Ba₃Ag₃Sn [No. 12] | DFT-r2SCAN | states at Fermi level with spin-orbit coupling 0.49 per eV per atom
AgPuTiS₄ [No. 74] | DFT-r2SCAN | states at Fermi level with spin-orbit coupling 0.56 per eV per atom
LiPu₄O₁₂ [No. 12] | DFT-r2SCAN | states at Fermi level with spin-orbit coupling 0.16 per eV per atom
Sc₂CoAuGa₄ [No. 38] | DFT-r2SCAN | states at Fermi level with spin-orbit coupling 0.39 per eV per atom
MnP-type iridium monosilicide [No. 62] | DFT-r2SCAN | states at Fermi level with spin-orbit coupling 0.36 per eV per atom | cohesive energy with spin-orbit coupling 6.22 eV/atom
SrAu₂Zn [No. 62] | DFT-r2SCAN | states at Fermi level with spin-orbit coupling 0.41 per eV per atom
Pd₃Pt₄Cu [No. 12] | DFT-r2SCAN | states at Fermi level with spin-orbit coupling 1.26 per eV per atom
Pt₃Tl₂ [No. 194] | DFT-r2SCAN | states at Fermi level with spin-orbit coupling 0.10 per eV per atom
VPd6Pt2 [Fmmm] | DFT-r2SCAN | states at Fermi level with spin-orbit coupling 0.99 per eV per atom
TbHg [Pm-3m] | DFT-r2SCAN | states at Fermi level with spin-orbit coupling 0.81 per eV per atom
Ta2Au [I4/mmm] | DFT-r2SCAN | states at Fermi level with spin-orbit coupling 0.55 per eV per atom
In₅Te [No. 65] | DFT-r2SCAN | states at Fermi level with spin-orbit coupling 0.37 per eV per atom
Nb₂CuSb₃ [No. 115] | DFT-r2SCAN | states at Fermi level with spin-orbit coupling 0.55 per eV per atom
Mg₆In₅Sn [No. 71] | DFT-r2SCAN | states at Fermi level with spin-orbit coupling 0.36 per eV per atom
ScTaAg [No. 129] | DFT-r2SCAN | states at Fermi level with spin-orbit coupling 0.58 per eV per atom
W3Al4 [I4/mmm] | DFT-r2SCAN | states at Fermi level with spin-orbit coupling 0.60 per eV per atom | cohesive energy with spin-orbit coupling 5.35 eV/atom
Zr2TiAu [Ama2] | DFT-r2SCAN | states at Fermi level with spin-orbit coupling 0.89 per eV per atom
AgSnGeTe₃ [No. 11] | r2SCAN+rVV10 | states at Fermi level with spin-orbit coupling 0.29 per eV per atom
WFe₅Pt₆ [No. 65] | DFT-r2SCAN | states at Fermi level with spin-orbit coupling 0.53 per eV per atom | cohesive energy with spin-orbit coupling 5.41 eV/atom
RbBa₂OsO₆ [No. 14] | DFT-r2SCAN | states at Fermi level with spin-orbit coupling 0.22 per eV per atom
Ca₈SnGe₂ [No. 12] | DFT-r2SCAN | states at Fermi level with spin-orbit coupling 0.46 per eV per atom
MoCrCoIr [No. 47] | DFT-r2SCAN | states at Fermi level with spin-orbit coupling 0.81 per eV per atom
CaIn₂Sb [No. 119] | r2SCAN+rVV10 | states at Fermi level with spin-orbit coupling 0.37 per eV per atom
Sc₄PtGeO [No. 63] | DFT-r2SCAN | states at Fermi level with spin-orbit coupling 0.35 per eV per atom